DFT results

Q: What does HSE06 give for RbSnClF2 [Cmc21]?
A: The cell volume V is 573.8 Å³, the number of atoms in the cell is 20 and the volume per atom is 28.69 Å³.

Task: estimate the SevenNet-0 (machine-learned potential) result for MnCo4In3 [C2/m].
Answer: cell volume V 229.8 Å³ and number of formula units Z 2